Calculated properties

At the r2SCAN+rVV10 level, the barium strontium magnesium selenide BaSrMgSe3 (space group Pnma, no. 62) shows a B/G of 1.82, a vl of 4.03 km s⁻¹, a shear-wave speed cs of 2.27 km s⁻¹, a mean sound speed of 2.52 km s⁻¹, a TD of 244 K and a glass limit of κ_lat of 0.50 W/(m·K). At the r2SCAN+rVV10 level, AlISe (space group Pca21, no. 29) shows a number of electrons in occupied 3p states per Al atom of 1.7, a number of electrons in occupied 4p states per Se atom of 4.6, a centroid of the occupied Se 4p PDOS (E_VBM = 0) of -2.83 eV, a number of electrons in occupied 5p states per I atom of 5.3 and a centroid of the occupied I 5p PDOS (E_VBM = 0) of -1.22 eV. At the hybrid DFT (HSE06) level, ordered Nb3Al0.5Ga0.5 (space group Pm-3, no. 200) shows an atomic volume of 17.0 A^3/atom. At the DFT (r2SCAN) level, the Ba-Ag-Zn-Ga compound Ba2AgZn6Ga (space group C2/m, no. 12) shows a number of electrons in occupied 4s states per Ga atom of 1.7, a mean energy of the filled gallium 4s states measured from the Fermi level of -6.02 eV, a number of electrons in occupied 4p states per Ga atom of 3.4 and a mean energy of the filled gallium 4p states measured from the Fermi level of -2.26 eV. At the DFT (r2SCAN) level, K2Ga3 (space group I4/mmm) shows a CBM effective mass of 0.28 mₑ. According to DFT (r2SCAN), Cs3Cu5O4 (space group P21/c) has an average Bader charge of Cs of 0.81 e, an average Bader charge of Cu of 0.46 e and an average Bader charge of O of -1.18 e. At the DFT (r2SCAN) level, the copper zinc titanium sulfide Cu2ZnTiS4 (space group I-42m, no. 121) shows a mh (∥ ab) of 1.8 mₑ and a hole mass parallel to the c-axis of 8.6 mₑ. At the DFT (r2SCAN) level, FeCoB2 (space group P21/m) shows a modulus of elasticity in shear of 158 GPa, a Young modulus of 396 GPa, a Poisson's ratio σ of 0.26, a volumetric mass density of 7.24 g/cm^3, an incompressibility K of 270 GPa and an elastic anisotropy (universal index) of 0.24. According to DFT (r2SCAN), the Nb-Co-Ga compound NbCoGa (space group R3m, no. 160) has an atomic volume of 14.7 A^3/atom. At the DFT (r2SCAN) level, W5MoCr4 (space group P4/mmm) shows an atomic volume of 14.1 A^3/atom. At the DFT (r2SCAN) level, Nb12CuSn3 (space group Pmmm) shows an interband contribution to ε2 at 3 eV of 19 and an interband contribution to ε2 at 5 eV of 9.8. According to DFT (r2SCAN), the Y-Pt-Zn compound Y2Pt4Zn5 (space group Fmmm, no. 69) has a lightness in the CIE L*a*b* color space of 78, a redness (a*) of 3, a colour coordinate b* of 8 and a C* value in CIELAB color space of 9. According to DFT (r2SCAN), the Sc-Ag-In compound Sc4Ag3In2 (space group C2/m, no. 12) has a spectral width of the indefinite-permittivity range of 0.00 eV and an average interband contribution to Im(ε) in the 800–2500 nm range of 32. At the hybrid DFT (HSE06) level, the potassium europium zinc telluride KEuZnTe3 (space group Cmcm, no. 63) shows a calculated E_gap of 0.00 eV. At the DFT (r2SCAN) level, the Sc-Mg-Rh compound ScMgRh (space group Pnma, no. 62) shows a spectral width of the indefinite-permittivity range of 0.00 eV and an average interband contribution to Im(ε) in the 800–2500 nm range of 39. According to DFT (r2SCAN), the Nb-V-Ru compound Nb2VRu9 (space group P4/mmm, no. 123) has an interband contribution to ε2 at 0.5 eV of 134, an interband contribution to ε2 at 0.75 eV of 68, an interband contribution to ε2 at 1 eV of 55, an interband contribution to ε2 at 1.25 eV of 40, an interband contribution to ε2 at 1.5 eV of 36 and an interband contribution to ε2 at 2 eV of 35. At the DFT (r2SCAN) level, a neutral N vacancy in δ-WN (space group P-6m2) (N-rich) shows a defect formation energy (no ionic relaxation) of -0.17 eV and a net moment change of 0.0 Bohr magnetons. According to rVV10, Hf2PtS5Se (space group P3m1, no. 156) (+2% [1-100] uniaxial strain) has a min. optical phonon freq. at Γ (imag. as negative) of 21.12 1/cm. At the r2SCAN+U level, the samarium chromium oxide SmCrO4 (space group I4122, no. 98) shows a vib. free energy (50 K) of 68 meV per atom, a vib. free energy (100 K) of 67 meV per atom, a vib. free energy (200 K) of 56 meV per atom, a vib. free energy (298 K) of 39 meV per atom, a vib. free energy (600 K) of -51 meV per atom and a vib. free energy (1000 K) of -225 meV per atom. At the DFT (r2SCAN) level, the Ni-Rh-Zn compound NiRh3Zn6 (space group P21/m, no. 11) shows a D(EF) of 0.30 per eV per atom. At the DFT (r2SCAN) level, As2P3TeY6 (space group C2/m, no. 12) shows a modulus of elasticity in shear of 58.2 GPa, a Young modulus of 142 GPa, a Poisson's ratio σ of 0.22, a volumetric mass density of 5.11 g/cm^3, an incompressibility K of 83.6 GPa and an elastic anisotropy (universal index) of 0.48. According to DFT (r2SCAN), CsV2As2 (space group I4/mmm) has a magnetic moment of 0.00 μB/atom. At the DFT (r2SCAN) level, the calcium zinc silicide Ca2Zn2Si3 (space group Cmcm, no. 63) shows an atomic volume of 19.1 A^3/atom. At the hybrid DFT (HSE06) level, a Cr-for-Al substitution (CrAl) in Al7BN8 (space group Cm, no. 8) (Wyckoff site 4b, x = 0.34, y = 0.24, z = 0.17) shows a zero-phonon line energy E_ZPL for capture of an electron by the defect with charge +1 of 2.91 eV and a mean phonon energy ħω for electron capture at q = +1 of 86 meV. According to DFT (r2SCAN), the Sc-Ni-Zn-Ga compound Sc4NiZn2Ga (space group R-3m, no. 166) has a lightness in the CIE L*a*b* color space of 73, a redness (a*) of 2, a colour coordinate b* of 0.00 and a C* value in CIELAB color space of 2. At the HISS level, Te (space group P41, no. 76) shows a calculated Eg^dir of 1.308 eV. Measurements on Te (hexagonal, P3121) find a band gap of 0.33 eV. According to DFT (r2SCAN), Zr4NiP (space group P4/mcc) has a heat of formation of -0.70 eV atom⁻¹. At the DFT (r2SCAN) level, the rubidium sodium mercury fluoride Rb3Na2HgF9 (space group P-3m1, no. 164) shows an ωp of 0.43 eV, an rms electron group velocity at EF of 0.47 ×10⁵ m/s, a ρλ of 140 ×10⁻¹⁶ Ω m², a lowest free-carrier plasma energy of 0.32 eV, a largest principal value of ωp of 0.48 eV and a resistivity–mean free path product along the best axis of 118 ×10⁻¹⁶ Ω m². According to r2SCAN+rVV10, RbTl2UCl8 (space group P2/m) has a CBM effective mass of 17.00 mₑ. According to r2SCAN+rVV10, the In(101) [I4/mmm]/CoSi(110) [P213] interface, fit 3 has an interfacial work of separation of 1.68 J/m², a shortest film–substrate distance of 2.60 angstrom and a contact potential of -1.14 eV. According to DFT (r2SCAN), the Ta-Nb compound Ta2Nb9 (space group C2/m, no. 12) has a number of electrons in occupied 5d states per Ta atom of 3.9, a mean energy of the filled tantalum 5d states measured from the Fermi level of -1.68 eV, a number of electrons in occupied 4d states per Nb atom of 4.3 and a mean energy of the filled niobium 4d states measured from the Fermi level of -1.64 eV. According to DFT (r2SCAN), the W-Mo-Cu-Co compound W3MoCu2Co10 (space group P4/mmm, no. 123) (at 2.5 GPa) has a unit-cell parameter a of 5.165 angstrom, a c-axis lattice parameter of 6.908 angstrom, a volumetric mass density of 12.29 g/cm^3, a mean nearest-neighbour distance of 2.509 angstrom, a minimum distance from Co to its nearest neighbors of 2.504 angstrom and a first-shell Co bond distance (max.) of 2.585 angstrom.